When Ga3Se4 (P2/c, No. 13) is calculated with r2SCAN+rVV10, the volume of the conventional unit cell is 711.5 Å³, the number of atoms in the cell is 28 and the volume per atom is 25.41 Å³.
When AlZn2Li (Fm-3m, No. 225) is calculated with DFT-PBE, the cell volume V is 241.8 Å³ and the number of formula units Z is 4.